a thermal average over PBEsol's bands (fitted to HSE06's, with spin-orbit coupling) gives Cd3In2S6 (Cm) (carriers: holes) a hole transport effective mass m*σ from HSE06 bands of 1.030 m₀.